{"compound": "gamma-BiB3O6", "method": "r2SCAN", "square root of the a-axis mean-square displacement of O at 298 K [Å]": 0.065, "root-mean-square displacement of oxygen atoms along b at 298 K [Å]": 0.073, "O c-axis RMS displacement at 298 K [Å]": 0.071}
{"compound": "Ca2Pt2Sn3", "space_group": "C2/m, #12", "method": "r2SCAN", "ε′(633 nm)": -5.7, "imaginary part of the dielectric constant at a wavelength of 633 nm": 16}